Computed values

At the G0W0 from r2SCAN, plus r2SCAN's shift by spin-orbit coupling level, orthorhombic Cs₂ZnSn₃Se₈ [P2₁2₁2₁] (on the r2SCAN+rVV10 structure) shows a theoretical bandgap energy of 2.40 eV. Experimentally, Cs2ZnSn3Se8 (P212121) has a band gap of 2.12 eV (orthorhombic).